crystal; symmetry; method; result
RuCoNi2Si8; P2/m; PBE; unit cell volume (Z = 1) 164.0 Å³
InGaN2; P-4m2; PBE+D3; "unit cell volume (4 atoms) 54.93 Å³; volume per atom 13.73 Å³"
TaNbC2; Fd-3m; SevenNet-0 (machine-learned potential); "volume of the conventional unit cell 725.8 Å³; number of formula units Z 16"
Si15As16P2S15; P1; rev-vdW-DF2; unit cell volume (Z = 1) 1094 Å³
WAs; I41md; SevenNet-0 (machine-learned potential); "unit cell volume 132.8 Å³; number of formula units Z 4"
Ni3Zn2Ge2; R-3m; r²SCAN; "unit cell volume (hexagonal axes, 21 atoms) 274.7 Å³; volume per atom 13.08 Å³"
LuAl2CNO; R-3m; PBEsol; "volume of the unit cell (hexagonal axes, Z = 6) 424.0 Å³; volume per atom 11.78 Å³"
Zr4In3; P6/mmm; HSE06; unit cell volume (7 atoms) 154.4 Å³
Au4Al; I4/m; r²SCAN; cell volume (10 atoms) 168.8 Å³
RhPd8; I4/mmm; HSE06; "cell volume 265.4 Å³; number of formula units Z 2"
LiMgPdSn; F-43m; PBEsol; unit-cell volume (Z = 4) 265.4 Å³
RbLiPuTe3; Cmcm; r²SCAN+rVV10; "unit-cell volume 815.3 Å³; number of formula units Z 4"